Simulation summary

At the r²SCAN+U level, CoMnO6Se (C2/c) shows a B/G of 2.09, a longitudinal wave speed cL of 7.26 km/s, a speed of sound (transverse waves) of 3.93 km/s, a mean acoustic wave velocity of 4.38 km/s, a Debye characteristic temperature of 615 K and a minimal lattice thermal conductivity (k_min) of 1.9 W/(m K).
At the r2SCAN level, W4Mo5 (I4/mmm) (remark: metallic, and in good metals electrons carry most of the heat) shows a B/G of 2.07, a longitudinal wave speed cL of 5.84 km/s, a speed of sound (transverse waves) of 3.16 km/s, a mean acoustic wave velocity of 3.53 km/s, a Debye characteristic temperature of 419 K and a minimal lattice thermal conductivity (k_min) of 1.1 W/(m K).
At the r2SCAN level, BiGa2Sc8 (C2/m) (remark: metallic, and in good metals electrons carry most of the heat) shows a B/G of 2.16, a longitudinal wave speed cL of 4.73 km/s, a speed of sound (transverse waves) of 2.53 km/s, a mean acoustic wave velocity of 2.82 km/s, a Debye characteristic temperature of 299 K and a minimal lattice thermal conductivity (k_min) of 0.69 W/(m K).
According to r2SCAN, Ni6PtRu (P4/mmm) (remark: metallic, and in good metals electrons carry most of the heat) has a B/G of 2.31, a longitudinal wave speed cL of 5.51 km/s, a speed of sound (transverse waves) of 2.89 km/s, a mean acoustic wave velocity of 3.23 km/s, a Debye characteristic temperature of 423 K and a minimal lattice thermal conductivity (k_min) of 1.2 W/(m K).